First-principles data

* Sr2Mg3Pd2 (C2/m): r2SCAN meta-GGA plasma frequency 4.22 eV, root mean square (RMS) electron velocity on the Fermi surface 5.72 ×10⁵ m/s, resistivity–mean free path product (ρλ) 17.0 ×10⁻¹⁶ Ω m², lowest free-carrier plasma energy 3.87 eV, plasma frequency along the direction where it is highest 4.40 eV, electrical resistivity times electron mean free path (ρ·λ) for transport along the best axis 15.5 ×10⁻¹⁶ Ω m²
* Na2MnRuO6 (P2_1/c): r2SCAN+U plasma frequency 2.25 eV, root mean square (RMS) electron velocity on the Fermi surface 2.41 ×10⁵ m/s, resistivity–mean free path product (ρλ) 24.6 ×10⁻¹⁶ Ω m², lowest free-carrier plasma energy 2.20 eV, plasma frequency along the direction where it is highest 2.29 eV, electrical resistivity times electron mean free path (ρ·λ) for transport along the best axis 23.7 ×10⁻¹⁶ Ω m²
* SrCuAl3 (I4mm): r2SCAN meta-GGA electronic DOS at the Fermi energy 0.34 per eV per atom
* MnNi4 (Immm): r2SCAN meta-GGA shortest Ni–Ni bond length 2.44 Å, closest Mn–Ni contact distance 2.52 Å
* Cu5Te4 (P-3m1): r2SCAN meta-GGA magnetization M 0.00 μB per atom
* Sr2FeNbO6 (P21/c): r2SCAN+U hole effective mass along b 1.8 m_e, hole effective mass at 12° from the a axis 1.9 m_e, hole effective mass at 12° from the normal to the ab plane 3.5 m_e
* Ca4Pt3Au (P4/mmm): r2SCAN meta-GGA mean Bader effective charge QB of Ca 1.38 e, mean Bader effective charge QB of Pt -1.47 e, mean Bader effective charge QB of Au -1.11 e
* LiCu2Bi8Sb (P3m1): r2SCAN+rVV10 decomposition energy (negative if stable) 79 meV/atom
* MgVF5 (C2/c): r2SCAN+U largest atomic magnetic moment 1.51 μ_B, μ_0M_s 0.00 T, energetic preference for ferromagnetism over the lowest-lying alternative ordering -1 meV per magnetic atom
* PdCu3Zn (C2/m): r2SCAN meta-GGA free-carrier plasma energy without interband screening 7.57 eV, lowest bare plasma energy over all polarisations 6.88 eV, lowest-energy plasmon 11.95 eV, plasmonic figure of merit −ε′/ε″ at 633 nm 1.3, total solar absorptance of an opaque surface 23 %, VLT (10 nm film) 37 %
* RhF2 (P2_1/c): r2SCAN meta-GGA D_calc 5.94 g/cm³, decomposition energy (negative if stable) 221 meV/atom, crystal binding energy relative to isolated atoms 3.79 eV per atom
* (101) tetragonal LaOF surface (P4/nmm), top layer OF, then La, from the bulk band edges: HSE06 hybrid DFT surface electron affinity 0.27 eV
* Pt3NbSe2Te6 (P3m1): r2SCAN+rVV10 atomic volume 24.9 Å3/atom
* Cu2CdGeTe2Se2 (Fmm2), F at the Te position (FTe), in the growth regime where the defect forms most readily: r2SCAN+rVV10 with HSE06 band edges formation energy with the Fermi level at midgap 1.43 eV
* Sr4Bi2O (I4mm), interchange of one Bi atom and one Sr atom, charge: 0: r2SCAN+rVV10 total energy change on exchanging the positions of two nearby atoms 7.22 eV
* Al(001) on Mg-ended KMgF3(001) (cubic perovskite structure): r2SCAN+rVV10 with HSE06 band edges electron barrier height 3.84 eV
* Sr3B2S6 (C2/c): r2SCAN meta-GGA root mean square displacement (RMSD) of Sr along the crystallographic a axis at 298 K 0.105 Å, rms displacement of Sr along the b axis at 298 K 0.112 Å, √⟨u_c²⟩ of Sr at 298 K 0.110 Å, root mean square displacement (RMSD) of B along the crystallographic a axis at 298 K 0.104 Å, rms displacement of B along the b axis at 298 K 0.100 Å, √⟨u_c²⟩ of B at 298 K 0.103 Å
* Tl3Mg2PaSe6 (C2/m): r2SCAN+rVV10 distance to the convex hull 0.0 meV/atom, crystal binding energy relative to isolated atoms 3.96 eV per atom, D_calc 7.08 g/cm³, spin-orbit-corrected formation energy per atom -1.113 eV per atom
* LaTe2 (Pma2): r2SCAN+rVV10 product of resistivity and electron mean free path along the least favourable axis 996 ×10⁻¹⁶ Ω m²
* Mg6Zr2Zn (I4/mmm), spin-orbit: if heavy: linear response in r2SCAN electron-phonon coupling strength 0.54
* CdHg3Se2Te2 (R3m), (11-20) surface, 4.5 Å film: r2SCAN meta-GGA VBM depth below vacuum 5.45 eV
* Cs3(BH4)(B12H12) (P23): r2SCAN meta-GGA Kurtz–Perry effective second-harmonic generation coefficient dKP 0.02 pm/V, largest second-harmonic generation d coefficient for all-parallel polarisations 0.03 pm/V, refraction index 1.541, Miller's delta 0.007 pm/V
* YAgGa5 (P4/mmm): r2SCAN meta-GGA bandwidth of hyperbolic dispersion 0.00 eV, mean imaginary part of the interband dielectric function from 800 to 2500 nm 48
* CsRbCN2 (Cm): r2SCAN meta-GGA closest C–N contact distance 1.24 Å, closest Rb–C contact distance 3.03 Å, closest Cs–N contact distance 3.05 Å